DFT results

| compound | space group | method | DMFT optical spectral weight below 0.5 eV relative to band theory [%] | optical absorption coefficient α at λ = 5000 nm (DMFT) [per μm] | DMFT reflectance at 5000 nm [%] |
|---|---|---|---|---|---|
| manganese iron silicide Mn$_{5}$Fe$_{3}$Si$_{16}$ | Cm, #8 | r2SCAN+DMFT at 600 K with a fixed double counting | 63 | 12.9 | 68 |